α-NaAlO2 (R-3m); LDA; cell volume (hexagonal axes) 109.5 Å³; number of atoms in the cell 12; volume per atom 9.124 Å³
trigonal Pd2LaBaSb2 (P-3m1); vdW-DF3-opt1; unit cell volume (6 atoms) 162.2 Å³
rhombohedral CoIr4 (R-3m); PET-OMat-S (machine-learned potential); volume of the unit cell (hexagonal axes) 208.5 Å³; number of atoms in the cell 15
orthorhombic TaMo2TiSi4 (Pmm2); PBEsol; cell volume (Z = 1) 118.3 Å³
tetragonal Fe3Ir4V (I4/mmm); r²SCAN (remark: not the ground state; doubtful); unit cell volume 216.1 Å³; number of atoms in the cell 16
monoclinic TaRbS3 (P21/m); r2SCAN+rVV10; unit cell volume 268.1 Å³; number of atoms in the cell 10
rhombohedral Sn2Pb3S2Se3 (R3m); PET-OMat-S (machine-learned potential); unit cell volume (hexagonal axes, 30 atoms) 838.6 Å³
orthorhombic AlB2N3 (Cmc21); SevenNet-l3i5 (machine-learned potential); volume of the unit cell (24 atoms) 174.8 Å³
FeB2 (P6/mmm); SOGGA11 (remark: doubtful: it relaxed to a cell whose proportions differ from the given one's by over 8%); cell volume V (3 atoms) 24.75 Å³; volume per atom 8.249 Å³
trigonal ScGe2SbTe5 (P3m1); rev-vdW-DF2; cell volume (9 atoms) 263.5 Å³
rhombohedral Y4SrBa2O9 (R3); r²SCAN; cell volume (hexagonal axes, Z = 3) 805.4 Å³
tetragonal ScK3F6 (I4/m); PET-MAD-S 1.6+D3(BJ) (machine-learned potential); unit cell volume 337.3 Å³; number of atoms in the cell 20; volume per atom 16.86 Å³
rhombohedral W3P2N (R32); PBEsol; unit cell volume (hexagonal axes) 233.2 Å³; number of formula units Z 3
rocksalt KCl (Fm-3m); CHGNet 0.3.0 (machine-learned potential); volume of the conventional unit cell 259.6 Å³; number of atoms in the cell 8
tetragonal TaHfC2 (P4/mmm); PBEsol; unit cell volume (4 atoms) 46.24 Å³
VBiO5 (C2/c); vdW-DF; cell volume V (28 atoms) 470.0 Å³; volume per atom 16.78 Å³
AuNiP (P4/nmm); TM; unit cell volume 83.32 Å³; number of atoms in the cell 6; volume per atom 13.89 Å³
tetragonal Ga2Cu4VSc (P4/mmm); PBEsol (remark: not the ground state); volume of the unit cell 110.7 Å³; number of atoms in the cell 8; volume per atom 13.84 Å³
monoclinic Mo2SeTe3 (Pm); r2SCAN+rVV10; cell volume 151.2 Å³; number of formula units Z 1; volume per atom 25.20 Å³
spinel Al2CdS4 (Fd-3m); PBE; cell volume V (Z = 8) 1114 Å³; volume per atom 19.90 Å³
tetragonal Al2CoFe2Mn2 (I4/mmm); r²SCAN; unit cell volume (Z = 2) 179.9 Å³
rhombohedral NiBiO3 (R3c); MACE-MPA-0 (machine-learned potential) (remark: doubtful: it relaxed to a cell whose proportions differ from the given one's by over 8%); cell volume V (hexagonal axes, 30 atoms) 380.9 Å³
rhombohedral ordered Cd0.25Zn0.75Se0.75Te0.25 (R3m); LDA; volume of the conventional unit cell (hexagonal axes) 588.5 Å³; number of atoms in the cell 24; volume per atom 24.52 Å³
BaNiZnF6 (P312); MACE-MPA-0 (machine-learned potential); unit cell volume 144.6 Å³; number of atoms in the cell 9